{"formula": "triclinic MnGa₂Se₂S₂", "sg": "P1", "xc": "r2SCAN shifted to the HSE06 gap", "direct-transition absorption onset at α = 1 × 10⁴ cm⁻¹ [eV]": 3.08, "theoretical blueshift of the absorption onset from the bandgap [eV]": 0.08, "direct-transition absorption onset at α = 10 × 10⁴ cm⁻¹ [eV]": 3.51, "direct absorption coefficient at 589 nm [per μm]": 0.00, "maximum theoretical PV efficiency for a 0.5-micrometer-thick absorber (direct absorption only) [%]": 3.7}
{"formula": "monoclinic Sr(XeF₂)₃(PF₆)₂", "sg": "C2/m", "xc": "r2SCAN+rVV10 shifted to the HSE06 gap", "direct-transition absorption onset at α = 1 × 10⁴ cm⁻¹ [eV]": 5.31, "theoretical blueshift of the absorption onset from the bandgap [eV]": 0.28, "direct-transition absorption onset at α = 10 × 10⁴ cm⁻¹ [eV]": 6.76, "direct absorption coefficient at 589 nm [per μm]": 0.00, "maximum theoretical PV efficiency for a 0.5-micrometer-thick absorber (direct absorption only) [%]": 0.0}
{"formula": "triclinic C₂₄H₄₂As₂Br₂Pd", "sg": "P1̄", "xc": "r2SCAN+rVV10 shifted to the HSE06 gap", "direct-transition absorption onset at α = 1 × 10⁴ cm⁻¹ [eV]": 3.52, "theoretical blueshift of the absorption onset from the bandgap [eV]": 0.27, "direct-transition absorption onset at α = 10 × 10⁴ cm⁻¹ [eV]": 3.61, "direct absorption coefficient at 589 nm [per μm]": 0.00, "maximum theoretical PV efficiency for a 0.5-micrometer-thick absorber (direct absorption only) [%]": 1.5}
{"formula": "triclinic AgV₂F₁₂", "sg": "P1̄", "xc": "r2SCAN+rVV10 shifted to the HSE06 gap", "direct-transition absorption onset at α = 1 × 10⁴ cm⁻¹ [eV]": 3.19, "theoretical blueshift of the absorption onset from the bandgap [eV]": 0.17, "direct-transition absorption onset at α = 10 × 10⁴ cm⁻¹ [eV]": 4.03, "direct absorption coefficient at 589 nm [per μm]": 0.00, "maximum theoretical PV efficiency for a 0.5-micrometer-thick absorber (direct absorption only) [%]": 0.7}
{"formula": "Rb3Ca2PbF9", "sg": "P-3m1", "xc": "r2SCAN shifted to the HSE06 gap", "direct-transition absorption onset at α = 1 × 10⁴ cm⁻¹ [eV]": 6.50, "theoretical blueshift of the absorption onset from the bandgap [eV]": 0.09, "direct-transition absorption onset at α = 10 × 10⁴ cm⁻¹ [eV]": 6.55, "direct absorption coefficient at 589 nm [per μm]": 0.00, "maximum theoretical PV efficiency for a 0.5-micrometer-thick absorber (direct absorption only) [%]": 0.0}
{"formula": "trigonal Cs₃Be₂PaO₆", "sg": "P3̄m1", "xc": "r2SCAN shifted to the HSE06 gap", "direct-transition absorption onset at α = 1 × 10⁴ cm⁻¹ [eV]": 5.09, "theoretical blueshift of the absorption onset from the bandgap [eV]": 0.75, "direct-transition absorption onset at α = 10 × 10⁴ cm⁻¹ [eV]": 5.43, "direct absorption coefficient at 589 nm [per μm]": 0.00, "maximum theoretical PV efficiency for a 0.5-micrometer-thick absorber (direct absorption only) [%]": 0.0}
{"formula": "monoclinic C₁₁H₁₃BrN₂O", "sg": "P2₁", "xc": "r2SCAN+rVV10 shifted to the HSE06 gap", "direct-transition absorption onset at α = 1 × 10⁴ cm⁻¹ [eV]": 4.99, "theoretical blueshift of the absorption onset from the bandgap [eV]": 0.06, "direct-transition absorption onset at α = 10 × 10⁴ cm⁻¹ [eV]": 5.10, "direct absorption coefficient at 589 nm [per μm]": 0.00, "maximum theoretical PV efficiency for a 0.5-micrometer-thick absorber (direct absorption only) [%]": 0.0}
{"formula": "monoclinic CaAtCl", "sg": "C2/m", "xc": "r2SCAN shifted to the HSE06 gap with spin–orbit coupling", "direct-transition absorption onset at α = 1 × 10⁴ cm⁻¹ [eV]": 3.99, "theoretical blueshift of the absorption onset from the bandgap [eV]": 0.23, "direct-transition absorption onset at α = 10 × 10⁴ cm⁻¹ [eV]": 4.40, "direct absorption coefficient at 589 nm [per μm]": 0.00, "maximum theoretical PV efficiency for a 0.5-micrometer-thick absorber (direct absorption only) [%]": 0.0}
{"formula": "Cs3(B12H12)At", "sg": "R-3m", "xc": "r2SCAN shifted to the HSE06 gap with spin–orbit coupling", "direct-transition absorption onset at α = 1 × 10⁴ cm⁻¹ [eV]": 4.52, "theoretical blueshift of the absorption onset from the bandgap [eV]": 0.09, "direct-transition absorption onset at α = 10 × 10⁴ cm⁻¹ [eV]": 5.39, "direct absorption coefficient at 589 nm [per μm]": 0.00, "maximum theoretical PV efficiency for a 0.5-micrometer-thick absorber (direct absorption only) [%]": 0.0}
{"formula": "orthorhombic Ag₂ScF₅", "sg": "Pnma", "xc": "r2SCAN shifted to the HSE06 gap", "direct-transition absorption onset at α = 1 × 10⁴ cm⁻¹ [eV]": 4.74, "theoretical blueshift of the absorption onset from the bandgap [eV]": 0.92, "direct-transition absorption onset at α = 10 × 10⁴ cm⁻¹ [eV]": 6.28, "direct absorption coefficient at 589 nm [per μm]": 0.00, "maximum theoretical PV efficiency for a 0.5-micrometer-thick absorber (direct absorption only) [%]": 0.0}
{"formula": "HgHF3", "sg": "P21/c", "xc": "r2SCAN shifted to the HSE06 gap", "direct-transition absorption onset at α = 1 × 10⁴ cm⁻¹ [eV]": 4.32, "theoretical blueshift of the absorption onset from the bandgap [eV]": 0.77, "direct-transition absorption onset at α = 10 × 10⁴ cm⁻¹ [eV]": 5.41, "direct absorption coefficient at 589 nm [per μm]": 0.00, "maximum theoretical PV efficiency for a 0.5-micrometer-thick absorber (direct absorption only) [%]": 0.1}